DFT results

crystal  space group  system  theory  ΔE_H* (RPA) [eV]
TiRu$_7$O$_{16}$  No. 71  (001) slab  RPA, on RPBE's structures  -1.37